{"formula": "Ag2AuSnS4", "sg": "I-42m", "xc": "r2SCAN meta-GGA", "interband ε2 (0.5 eV)": 15, "interband ε2 (0.75 eV)": 7.9, "interband ε2 (1 eV)": 6.0, "interband ε2 (1.25 eV)": 1.5, "interband ε2 (1.5 eV)": 1.1, "interband ε2 (2 eV)": 4.2}
{"formula": "Pd₇GaP₂", "sg": "No. 139", "xc": "r2SCAN meta-GGA", "interband ε2 (3 eV)": 11, "interband ε2 (5 eV)": 7.1}
{"formula": "Ba₂Pd₆SiAs", "sg": "No. 166", "xc": "r2SCAN meta-GGA", "interband ε2 (0.5 eV)": 22, "interband ε2 (0.75 eV)": 31, "interband ε2 (1 eV)": 27, "interband ε2 (1.25 eV)": 11, "interband ε2 (1.5 eV)": 16, "interband ε2 (2 eV)": 15}
{"formula": "Sr2Ir2Si2B", "sg": "C2/m", "xc": "r2SCAN meta-GGA", "interband ε2 (0.5 eV)": 18, "interband ε2 (0.75 eV)": 17, "interband ε2 (1 eV)": 15, "interband ε2 (1.25 eV)": 14, "interband ε2 (1.5 eV)": 13, "interband ε2 (2 eV)": 10}